At the r2SCAN level, MgCsP in #129 shows a unit cell volume of 175.6 Å³ and a number of formula units Z of 2. At the r²SCAN+rVV10 level, MgCdTe2 in P-4m2 shows a cell volume V of 136.1 Å³ and a number of formula units Z of 1. According to r2SCAN, SnAlFe$_{2}$ in #183 has a conventional cell volume (Z = 3) of 197.5 Å³ and a volume per atom of 16.46 Å³. According to PBEsol, NbW2CrN2 in P4mm has a cell volume V of 70.20 Å³ and a number of formula units Z of 1. According to r2SCAN, ZnSnMgSe$_{3}$ in #156 has a conventional cell volume of 133.0 Å³ and a number of atoms in the cell of 6. At the AM05 level, TaFe2 in P63/mmc shows a unit cell volume of 147.1 Å³, a number of atoms in the cell of 12 and a volume per atom of 12.26 Å³. At the r2SCAN level, MoSI in F-43m shows a cell volume (Z = 16) of 1148 Å³. At the PBEsol level, AlInO$_{3}$ in #161 shows a unit-cell volume (hexagonal axes) of 307.6 Å³ and a number of atoms in the cell of 30. At the r²SCAN+rVV10 level, Al$_{5}$Mo$_{4}$Ir in #123 shows a unit cell volume (Z = 1) of 148.6 Å³ and a volume per atom of 14.86 Å³. According to PBEsol, ZnTiO3 in I4/mcm has a unit-cell volume (20 atoms) of 207.1 Å³ and a volume per atom of 10.36 Å³. At the r²SCAN+rVV10 level, Te$_{3}$O$_{5}$F$_{2}$ in #4 shows a cell volume V of 289.0 Å³ and a number of atoms in the cell of 20. At the r2SCAN level, InSrAsO in #186 shows a conventional cell volume (8 atoms) of 185.5 Å³. According to HSE06, GeSi$_{3}$ in #8 has a unit cell volume of 331.7 Å³, a number of formula units Z of 4 and a volume per atom of 20.73 Å³. At the PBEsol level, Al$_{6}$CuIr in #123 shows a volume of the conventional unit cell (Z = 1) of 115.3 Å³. According to HSE06+D3(BJ), As$_{4}$Te$_{5}$ in #11 has a unit cell volume (Z = 2) of 537.4 Å³ and a volume per atom of 29.85 Å³. At the LDA level, NbNiSi in F-43m shows a volume of the unit cell of 174.0 Å³, a number of atoms in the cell of 12 and a volume per atom of 14.50 Å³. At the r2SCAN level, Ta2VC3 in P4/nmm shows a unit-cell volume of 126.3 Å³ and a number of formula units Z of 2. At the PBEsol level, HfTiZn2 in P4mm shows a unit cell volume of 65.40 Å³, a number of atoms in the cell of 4 and a volume per atom of 16.35 Å³. At the PBE level, Ni$_{4}$Hf$_{4}$Si$_{3}$Ge in #215 shows a volume of the unit cell of 195.3 Å³ and a number of formula units Z of 1. According to PBEsol, PdCr$_{3}$ in #223 has a unit cell volume (Z = 2) of 97.22 Å³. At the PET-OMat-S+D3(BJ) (machine-learned potential) level, MoSeTe in R3m shows a cell volume (hexagonal axes, 9 atoms) of 196.3 Å³. At the r²SCAN0 level, Pd8Pt7NbF48 in R-3 shows a conventional cell volume (hexagonal axes) of 2561 Å³ and a number of formula units Z of 3. At the SCAN+rVV10 level, CuPS3 in P42/mnm shows a cell volume V (Z = 4) of 405.6 Å³. According to MACE-MPA-0 (machine-learned potential), Ta$_{2}$LuLaO$_{8}$ in #3 has a unit cell volume of 159.2 Å³ and a number of formula units Z of 1. According to r2SCAN, Pu$_{2}$O$_{2}$Se in #164 has a cell volume V of 94.80 Å³ and a number of atoms in the cell of 5. At the SevenNet-l3i5 (machine-learned potential) level, Sr2TiSnO6 in P4/mmm shows a volume of the conventional unit cell (10 atoms) of 130.7 Å³ and a volume per atom of 13.07 Å³. At the r2SCAN level, CaNi2P2 in I4/mmm shows a cell volume V (Z = 2) of 140.9 Å³ and a volume per atom of 14.09 Å³. According to r²SCAN+rVV10, Cs$_{4}$SiS$_{4}$ in #137 has a volume of the unit cell of 628.0 Å³ and a number of atoms in the cell of 18. At the r2SCAN level, Cu$_{7}$Pd in #225 shows a volume of the conventional unit cell (Z = 4) of 382.7 Å³. According to r2SCAN, RhTi$_{2}$ in #139 has a unit-cell volume (6 atoms) of 91.45 Å³. According to PBEsol, LiGaS2 in P21 has a unit cell volume of 324.9 Å³ and a number of atoms in the cell of 16. According to PBEsol, alpha-tin in #227 has a unit cell volume (8 atoms) of 279.3 Å³ and a volume per atom of 34.92 Å³.